First-principles data

Co2Ge (space group Pnma, No. 62) was studied in r2SCAN meta-GGA, where its net moment equals 0.57 μB per atom. Within r2SCAN+U, MgZn4Co6O16 (space group Cm, No. 8) is found to have a net moment of 0.15 μB per atom. Within r2SCAN meta-GGA, YAlCO (space group P6_3mc, No. 186) is found to have a net moment of 0.00 μB per atom. Within r2SCAN+rVV10, ZnSnSb2 (space group I-42d, No. 122) is found to have a net moment of 0.00 μB per atom. Within r2SCAN meta-GGA, Fe7Co (space group C2/m, No. 12) is found to have a net moment of 2.54 μB per atom. Ba24Bi15VO64 (space group R3m) was studied in r2SCAN meta-GGA, where its net moment equals 0.00 μB per atom. Within rMS-RPBEl, Ni8N (space group Fm-3m, No. 225) (+1% uniaxial strain along [001]) is found to have a net moment of 0.36 μB per atom. Within r2SCAN+U, Zn2WMoO6 (space group P2_1/c, No. 14) is found to have a net moment of 0.40 μB per atom. Within r2SCAN meta-GGA, Ba3O2(O2) (space group C2/m, No. 12) is found to have a net moment of 0.00 μB per atom. Hf2ZrVN4 (space group Pmmm, No. 47) (on the lattice of Hf2ZrTiN4) was studied in HSE06 hybrid DFT, where its net moment equals 0.26 μB per atom. Within r2SCAN0, spinel ZnGa2O4 (space group Fd-3m) is found to have a net moment of 0.00 μB per atom. In2CrTeO8 (space group Cmmm, No. 65) was studied in r2SCAN meta-GGA, where its net moment equals 0.00 μB per atom.